Simulation summary

At the r2SCAN level, Ge3Mo5 (No. 140) shows a vib. entropy (50 K) of 15.2 J/(mol K), a vib. entropy (100 K) of 68.8 J/(mol K), a vib. entropy (200 K) of 170.4 J/(mol K), a vib. entropy (298 K) of 241.6 J/(mol K), a vib. entropy (600 K) of 376.0 J/(mol K) and a vib. entropy (1000 K) of 476.8 J/(mol K).
According to r²SCAN+U, Ga2O7V2 (No. 15) has a vib. entropy (50 K) of 14 J/(mol K), a vib. entropy (100 K) of 51 J/(mol K), a vib. entropy (200 K) of 131 J/(mol K), a vib. entropy (298 K) of 204 J/(mol K), a vib. entropy (600 K) of 364 J/(mol K) and a vib. entropy (1000 K) of 496 J/(mol K).
According to r²SCAN+rVV10, AsHgInSe (No. 160) has a vib. entropy (50 K) of 41.2 J/(mol K), a vib. entropy (100 K) of 83.2 J/(mol K), a vib. entropy (200 K) of 141.2 J/(mol K), a vib. entropy (298 K) of 178.8 J/(mol K), a vib. entropy (600 K) of 247.2 J/(mol K) and a vib. entropy (1000 K) of 298.0 J/(mol K).
According to r²SCAN+rVV10, AuF6Ir (No. 2) has a vib. entropy (50 K) of 31.2 J/(mol K), a vib. entropy (100 K) of 77.6 J/(mol K), a vib. entropy (200 K) of 157.6 J/(mol K), a vib. entropy (298 K) of 219.2 J/(mol K), a vib. entropy (600 K) of 344.8 J/(mol K) and a vib. entropy (1000 K) of 443.2 J/(mol K).
At the r²SCAN+rVV10 level, CeK2Se4Sr (No. 10) shows a vib. entropy (50 K) of 43.2 J/(mol K), a vib. entropy (100 K) of 128.8 J/(mol K), a vib. entropy (200 K) of 248.8 J/(mol K), a vib. entropy (298 K) of 324.8 J/(mol K), a vib. entropy (600 K) of 462.4 J/(mol K) and a vib. entropy (1000 K) of 564.0 J/(mol K).
According to r2SCAN, Zr2InN (P63/mmc) has a vib. entropy (50 K) of 9.6 J/(mol K), a vib. entropy (100 K) of 34.4 J/(mol K), a vib. entropy (200 K) of 78.8 J/(mol K), a vib. entropy (298 K) of 111.6 J/(mol K), a vib. entropy (600 K) of 176.4 J/(mol K) and a vib. entropy (1000 K) of 226.4 J/(mol K).
According to r2SCAN, PbFCl-type lanthanum sulfofluoride (LaSF) has a vib. entropy (50 K) of 6.6 J/(mol K), a vib. entropy (100 K) of 25.5 J/(mol K), a vib. entropy (200 K) of 61.8 J/(mol K), a vib. entropy (298 K) of 88.2 J/(mol K), a vib. entropy (600 K) of 138.3 J/(mol K) and a vib. entropy (1000 K) of 176.1 J/(mol K).
According to r2SCAN, Ti2ZnC (P63/mmc) has a vib. entropy (50 K) of 9.6 J/(mol K), a vib. entropy (100 K) of 28.0 J/(mol K), a vib. entropy (200 K) of 64.8 J/(mol K), a vib. entropy (298 K) of 94.4 J/(mol K), a vib. entropy (600 K) of 156.0 J/(mol K) and a vib. entropy (1000 K) of 205.2 J/(mol K).
According to r2SCAN, AlO4Ru (No. 14) has a vib. entropy (50 K) of 1.8 J/(mol K), a vib. entropy (100 K) of 11.4 J/(mol K), a vib. entropy (200 K) of 45.6 J/(mol K), a vib. entropy (298 K) of 81.0 J/(mol K), a vib. entropy (600 K) of 166.2 J/(mol K) and a vib. entropy (1000 K) of 237.6 J/(mol K).
At the r²SCAN+U level, F4MnZn (No. 14) shows a vib. entropy (50 K) of 10.8 J/(mol K), a vib. entropy (100 K) of 42.0 J/(mol K), a vib. entropy (200 K) of 105.0 J/(mol K), a vib. entropy (298 K) of 154.2 J/(mol K), a vib. entropy (600 K) of 251.4 J/(mol K) and a vib. entropy (1000 K) of 325.8 J/(mol K).
At the r2SCAN level, MnSSe4Zn4 (No. 44) shows a vib. entropy (50 K) of 46 J/(mol K), a vib. entropy (100 K) of 127 J/(mol K), a vib. entropy (200 K) of 261 J/(mol K), a vib. entropy (298 K) of 351 J/(mol K), a vib. entropy (600 K) of 520 J/(mol K) and a vib. entropy (1000 K) of 646 J/(mol K).
At the r²SCAN+rVV10 level, As3Ga5Se3 (No. 25) shows a vib. entropy (50 K) of 48 J/(mol K), a vib. entropy (100 K) of 134 J/(mol K), a vib. entropy (200 K) of 277 J/(mol K), a vib. entropy (298 K) of 376 J/(mol K), a vib. entropy (600 K) of 561 J/(mol K) and a vib. entropy (1000 K) of 700 J/(mol K).
According to r2SCAN, AlGaMgO4 (No. 91) has a vib. entropy (50 K) of 2.1 J/(mol K), a vib. entropy (100 K) of 12.6 J/(mol K), a vib. entropy (200 K) of 51.8 J/(mol K), a vib. entropy (298 K) of 93.1 J/(mol K), a vib. entropy (600 K) of 192.5 J/(mol K) and a vib. entropy (1000 K) of 276.5 J/(mol K).
According to r2SCAN, Lu2O6W (No. 13) has a vib. entropy (50 K) of 13.5 J/(mol K), a vib. entropy (100 K) of 48.6 J/(mol K), a vib. entropy (200 K) of 120.6 J/(mol K), a vib. entropy (298 K) of 181.8 J/(mol K), a vib. entropy (600 K) of 315.9 J/(mol K) and a vib. entropy (1000 K) of 424.8 J/(mol K).
According to r2SCAN, ZnMnCr4Se8 (F-43m) has a vib. entropy (50 K) of 39 J/(mol K), a vib. entropy (100 K) of 140 J/(mol K), a vib. entropy (200 K) of 321 J/(mol K), a vib. entropy (298 K) of 447 J/(mol K), a vib. entropy (600 K) of 682 J/(mol K) and a vib. entropy (1000 K) of 858 J/(mol K).
At the r²SCAN+U level, gamma-MnO2 (C2/m) shows a vib. entropy (50 K) of 0.9 J/(mol K), a vib. entropy (100 K) of 5.4 J/(mol K), a vib. entropy (200 K) of 21.3 J/(mol K), a vib. entropy (298 K) of 38.7 J/(mol K), a vib. entropy (600 K) of 81.0 J/(mol K) and a vib. entropy (1000 K) of 116.7 J/(mol K). Experimentally, MnO2 (pyrolusite, β, P42/mnm) has a standard entropy of 53.05 J/(mol K).